Computed values

r²SCAN predicts that crystalline Pt3Nb on amorphous HfO2 with 7 O/nm² between them (remark: a learned potential made the glass; this method failed its lab check) has an EWF of 5.571 eV. r²SCAN gives the ZrO2–TaZr interface (remark: a learned potential made the glass; this method failed a lab check: effective work function on HfO₂) an EWF of 3.80 eV. r²SCAN gives the Al2O3–CoPb interface (remark: a learned potential made the glass; this method failed a lab check: effective work function on HfO₂) an EWF of 4.18 eV. r²SCAN predicts that crystalline AlW on amorphous ZrO2 (remark: a learned potential made the glass; this method failed its lab check) has an EWF of 3.733 eV. r²SCAN gives the HfO2–crystalline HfZrC2 interface, with 4.5 O/nm² at the interface (remark: a learned potential made the glass; this method failed its lab check) an EWF of 3.354 eV. r²SCAN gives the Al2O3–crystalline Hf3NbN4 interface, with 4.5 O/nm² at the interface (remark: a learned potential made the glass; this method failed its lab check) an EWF of 4.608 eV. r²SCAN predicts that the Al2O3–Ba3Be interface (remark: a learned potential made the glass; this method failed a lab check: effective work function on HfO₂) has an EWF of 3.279 eV. r²SCAN predicts that the HfSiO4–crystalline W3TiC4 interface, with 7 O/nm² at the interface (remark: a learned potential made the glass; this method failed its lab check) has an EWF of 4.896 eV. r²SCAN gives the ZrO2–Mo3Ru interface (remark: a learned potential made the glass; this method failed a lab check: effective work function on HfO₂) an EWF of 4.109 eV. r²SCAN predicts that the Al2O3–largely disordered AlIr interface, with 4.5 O/nm² at the interface (remark: a learned potential made the glass; this method failed its lab check) has an EWF of 4.813 eV. r²SCAN predicts that crystalline TaVN2 on amorphous Al2O3 (remark: a learned potential made the glass; this method failed its lab check) has an EWF of 3.004 eV. r²SCAN predicts that PdTi on amorphous Al2O3 (remark: a learned potential made the glass; this method failed a lab check: effective work function on HfO₂) has an EWF of 4.000 eV.